Simulation summary

When La5Sc2Mg (I4mm) is calculated with r²SCAN, the magnitude of e²qQ/h at the Mg site is 1.17 MHz and the highest zero-field quadrupole resonance frequency of the Mg nuclei is 0.352 MHz.

We ran r²SCAN+rVV10 on CsZnInI4 (P2_1/m, no. 11) and found that its magnitude of e²qQ/h at the Zn site is 1.76 MHz, its highest zero-field quadrupole resonance frequency of the Zn nuclei is 0.516 MHz, its zz component of the In electric-field-gradient tensor in its principal axis system is 3.45 ×10²¹ V/m², its In quadrupolar asymmetry parameter η_Q is 0.60, its magnitude of e²qQ/h at the In site is 64.3 MHz and its highest zero-field quadrupole resonance frequency of the In nuclei is 10.4 MHz.

When In3I2Cl (I4/mmm) is calculated with r²SCAN+rVV10, the magnitude of e²qQ/h at the Cl site is 0.130 MHz and the highest zero-field quadrupole resonance frequency of the Cl nuclei is 0.065 MHz.

We ran r²SCAN on Li3PtIn3O8 (R-3m, no. 166) and found that its magnitude of e²qQ/h at the In site is 156 MHz and its highest zero-field quadrupole resonance frequency of the In nuclei is 25.9 MHz.

When RbMnBr2F (P4/mmm) is calculated with r²SCAN+U+rVV10, the magnitude of e²qQ/h at the Mn site is 56.0 MHz, the highest zero-field quadrupole resonance frequency of the Mn nuclei is 16.8 MHz, the zz component of the Br electric-field-gradient tensor in its principal axis system is 18.3 ×10²¹ V/m², the Br quadrupolar asymmetry parameter η_Q is 0.37, the magnitude of e²qQ/h at the Br site is 136 MHz and the highest zero-field quadrupole resonance frequency of the Br nuclei is 69.8 MHz.

We ran r²SCAN+rVV10 on TlSrSbI6 (P312) and found that its magnitude of e²qQ/h at the I site is 649 MHz and its highest zero-field quadrupole resonance frequency of the I nuclei is 188 MHz.

We ran r²SCAN on zirconium titanate (I4_1/a, no. 88) and found that its magnitude of e²qQ/h at the Ti site is 38.9 MHz, its highest zero-field quadrupole resonance frequency of the Ti nuclei is 8.34 MHz, its zz component of the O electric-field-gradient tensor in its principal axis system is -1.95 ×10²¹ V/m², its O quadrupolar asymmetry parameter η_Q is 0.55, its magnitude of e²qQ/h at the O site is 1.21 MHz and its highest zero-field quadrupole resonance frequency of the O nuclei is 0.344 MHz.

When Sr2PtHfO6 (P2_1/c, no. 14) is calculated with r²SCAN, the magnitude of e²qQ/h at the Hf site is 104 MHz and the highest zero-field quadrupole resonance frequency of the Hf nuclei is 21.3 MHz.

We ran r²SCAN+U on copper(II) niobate (P-1, no. 2) and found that its magnitude of e²qQ/h at the Nb site is 65.3 MHz and its highest zero-field quadrupole resonance frequency of the Nb nuclei is 10.3 MHz.

When HfTiNb3 (Cmcm) is calculated with r²SCAN, the magnitude of e²qQ/h at the Ti site is 2.61 MHz and the highest zero-field quadrupole resonance frequency of the Ti nuclei is 0.560 MHz.

We ran r²SCAN+rVV10 on tetragonal NH4I and found that its magnitude of e²qQ/h at the H site is 0.198 MHz, its highest zero-field quadrupole resonance frequency of the H nuclei is 0.149 MHz, its zz component of the I electric-field-gradient tensor in its principal axis system is -1.22 ×10²¹ V/m², its I quadrupolar asymmetry parameter η_Q is 0.00, its magnitude of e²qQ/h at the I site is 20.3 MHz and its highest zero-field quadrupole resonance frequency of the I nuclei is 6.10 MHz.

When VRu4Si3 (P4/mmm, no. 123) is calculated with r²SCAN, the magnitude of e²qQ/h at the Ru site is 3.24 MHz and the highest zero-field quadrupole resonance frequency of the Ru nuclei is 0.914 MHz.

When C16H16BLiO20 (I-4) is calculated with r²SCAN+rVV10, the magnitude of e²qQ/h at the B site is 0.468 MHz and the highest zero-field quadrupole resonance frequency of the B nuclei is 0.234 MHz.

We ran r²SCAN on HfGe2 (Fddd) and found that its magnitude of e²qQ/h at the Ge site is 56.9 MHz and its highest zero-field quadrupole resonance frequency of the Ge nuclei is 9.37 MHz.

When BaMgZn2Ga2 (P-3m1) is calculated with r²SCAN, the magnitude of e²qQ/h at the Mg site is 0.470 MHz, the highest zero-field quadrupole resonance frequency of the Mg nuclei is 0.141 MHz, the zz component of the Zn electric-field-gradient tensor in its principal axis system is 4.42 ×10²¹ V/m², the Zn quadrupolar asymmetry parameter η_Q is 0.00, the magnitude of e²qQ/h at the Zn site is 13.0 MHz and the highest zero-field quadrupole resonance frequency of the Zn nuclei is 3.91 MHz.

We ran r²SCAN+rVV10 on Ba3InCmS6 (R-3c, no. 167) and found that its magnitude of e²qQ/h at the In site is 32.7 MHz, its highest zero-field quadrupole resonance frequency of the In nuclei is 5.45 MHz, its zz component of the S electric-field-gradient tensor in its principal axis system is 4.88 ×10²¹ V/m², its S quadrupolar asymmetry parameter η_Q is 0.18, its magnitude of e²qQ/h at the S site is 8.19 MHz and its highest zero-field quadrupole resonance frequency of the S nuclei is 4.12 MHz.

When YTiAsO (P4/nmm, no. 129) is calculated with r²SCAN, the magnitude of e²qQ/h at the O site is 0.279 MHz and the highest zero-field quadrupole resonance frequency of the O nuclei is 0.084 MHz.

We ran r²SCAN on Sr2Au4Ga3Bi (P-4m2, no. 115) and found that its magnitude of e²qQ/h at the Bi site is 255 MHz and its highest zero-field quadrupole resonance frequency of the Bi nuclei is 42.6 MHz.

We ran r²SCAN on NiRuAs4 (P2/m, no. 10) and found that its magnitude of e²qQ/h at the Ru site is 149 MHz and its highest zero-field quadrupole resonance frequency of the Ru nuclei is 41.6 MHz.

When Ca2LaZn2In2 (R-3m) is calculated with r²SCAN, the magnitude of e²qQ/h at the La site is 6.21 MHz, the highest zero-field quadrupole resonance frequency of the La nuclei is 1.33 MHz, the zz component of the Zn electric-field-gradient tensor in its principal axis system is 7.03 ×10²¹ V/m², the Zn quadrupolar asymmetry parameter η_Q is 0.00, the magnitude of e²qQ/h at the Zn site is 20.8 MHz and the highest zero-field quadrupole resonance frequency of the Zn nuclei is 6.23 MHz.

When Cu6ZnAl2 (C2/c, no. 15) is calculated with r²SCAN, the magnitude of e²qQ/h at the Al site is 1.59 MHz and the highest zero-field quadrupole resonance frequency of the Al nuclei is 0.467 MHz.

We ran r²SCAN+U on Cu3MgFe4O12 (Im-3, no. 204) and found that its magnitude of e²qQ/h at the Mg site is 1.24 MHz, its highest zero-field quadrupole resonance frequency of the Mg nuclei is 0.373 MHz, its zz component of the Fe electric-field-gradient tensor in its principal axis system is -3.23 ×10²¹ V/m², its Fe quadrupolar asymmetry parameter η_Q is 0.36, its zz component of the O electric-field-gradient tensor in its principal axis system is -10.1 ×10²¹ V/m² and its O quadrupolar asymmetry parameter η_Q is 0.33.

We ran r²SCAN on NaLaRu2O8 (P1, no. 1) and found that its magnitude of e²qQ/h at the La site is 49.6 MHz and its highest zero-field quadrupole resonance frequency of the La nuclei is 10.5 MHz.

We ran r²SCAN on La3NiIn5 (P-62m, no. 189) and found that its magnitude of e²qQ/h at the Ni site is 11.6 MHz and its highest zero-field quadrupole resonance frequency of the Ni nuclei is 5.80 MHz.